First-principles data

r2SCAN+rVV10 gives Rb2Tb2NpS6 [C2/m, monoclinic] a net moment without 4f moments of 0.00 μB per formula unit.

r2SCAN+U predicts that PmPuO4 [R-3m, rhombohedral] has a net moment without 4f moments of 3 μB per formula unit and a magnetisation without 4f moments of 0.44 T.

r2SCAN+rVV10 gives Sm2USe5 [Pnma] a net moment without 4f moments of 0.00 μB per formula unit.

r²SCAN predicts that Dy2Fe12P7 [Pm, monoclinic] has a net moment without 4f moments of 0.28 μB per formula unit, a magnetisation without 4f moments of 0.012 T and a spin polarisation at Fermi level percent without 4f moments of 2.

r²SCAN predicts that Na2Tm2US6 [C2/m, monoclinic] has a net moment without 4f moments of 0.00 μB per formula unit.

r²SCAN gives Pr2CBr [P63/mmc, hexagonal] a net moment without 4f moments of 0.00 μB per formula unit.